First-principles data

Q: What does r2SCAN with HSE06 band edges give for Te on Ca's site in CaTe2O5 in P21/c (in the growth that favours it most) (remark: further charges may be stable)?
A: The formation energy with the Fermi level at midgap is 1.25 eV.

Q: What does r2SCAN with HSE06 band edges give for a Zr_Y center in YAlO3 perovskite (in the growth limit that most favours this defect)?
A: The formation energy with the Fermi level at midgap is 0.22 eV.

Q: What does r2SCAN with HSE06 band edges give for a N_O center in orthorhombic Ag2SO4 (in the growth limit that most favours this defect)?
A: The formation energy with the Fermi level at midgap is 3.52 eV.

Q: What does r2SCAN+rVV10 with HSE06 band edges give for interstitial W in 2H-WTe2 in P63/mmc (in the growth that favours it most)?
A: The formation energy with the Fermi level at midgap is 2.98 eV.

Task: estimate the r2SCAN+rVV10 with HSE06 band edges result for a N_S center in triclinic ScPSe3S in P-1 (in the growth limit that most favours this defect) (remark: further charges may be stable).
Answer: formation energy with the Fermi level at midgap 1.67 eV

Task: estimate the r2SCAN with HSE06 band edges result for a S_F center in monoclinic Na3ScF6 (Wyckoff 4e, fractional coordinates (0.25, 0.71, 0.42), defect formation energy minimized over allowed chemical potentials) (remark: further charges may be stable).
Answer: formation energy with the Fermi level at midgap 2.17 eV

Q: What does r2SCAN with HSE06 band edges give for a N_As center in monoclinic IrSbAs in P21/c (in the growth limit that most favours this defect) (remark: further charges may be stable)?
A: The formation energy with the Fermi level at midgap is 3.46 eV.

Task: estimate the r2SCAN+rVV10 with HSE06 band edges result for an I_Se center in monoclinic SrTeSe2 in Pm (2c site at fractional coordinates (-0.01, 0.25, 0.65), growth optimized for forming this defect).
Answer: formation energy with the Fermi level at midgap 1.24 eV

Q: What does r2SCAN with HSE06 band edges give for a Li_Sr center in triclinic Sr4Hf3SnO12 in P-1 (most favourable growth environment for this defect, position 2i, (x, y, z) = (0.01, 0.52, 0.25))?
A: The formation energy with the Fermi level at midgap is 0.25 eV.

Task: estimate the r2SCAN with HSE06 band edges result for F on O's site in wurtzite ZnO in P63mc (in the growth that favours it most) (remark: further charges may be stable).
Answer: formation energy with the Fermi level at midgap -0.78 eV

Q: What does r2SCAN+rVV10 with HSE06 band edges give for a Br_Se center in monoclinic Tl3BSe3 in P21/m (defect at 4f (0.25, 0.58, 0.17), synthesis conditions under which it forms most readily)?
A: The formation energy with the Fermi level at midgap is 1.10 eV.

Q: What does r2SCAN with HSE06 band edges give for Sm on Na's site in Na2UF8 in I4/mmm (in the growth that favours it most) (remark: further charges may be stable)?
A: The formation energy with the Fermi level at midgap is 0.47 eV.

Task: estimate the r2SCAN+rVV10 with HSE06 band edges result for a Va_Ga center in tetragonal Ga4SnSb2Se in I-42m (in the growth limit that most favours this defect).
Answer: formation energy with the Fermi level at midgap 1.74 eV

Q: What does r2SCAN with HSE06 band edges give for P vacancy in Pb4O(BO3)(PO4) in P21/c (in the growth that favours it most)?
A: The formation energy with the Fermi level at midgap is 3.60 eV.

Task: estimate the r2SCAN+rVV10 with HSE06 band edges result for a La_Ca center in rhombohedral SrCaTeSe in R3m (in the growth limit that most favours this defect).
Answer: formation energy with the Fermi level at midgap -0.52 eV

Task: estimate the r2SCAN+rVV10 with HSE06 band edges result for a Ru_W center in 2H-WSe2 (in the growth limit that most favours this defect).
Answer: formation energy with the Fermi level at midgap 1.81 eV